Simulation summary

| formula | space group | functional | logarithmic derivative of the magnetic moment with respect to volume | bulk modulus [GPa] |
|---|---|---|---|---|
| Gd3Ni13B2 | P6/mmm | DFT (r2SCAN) | 0.33 | 166 |
| V₃Se₄S₂ | #187 | r2SCAN+rVV10 | 0.39 | 32.2 |
| HfVGe | P4/nmm | DFT (r2SCAN) | 11.9 | 145 |
| IrMnNi₂O₈ | #65 | r2SCAN+U | 1.28 | 168 |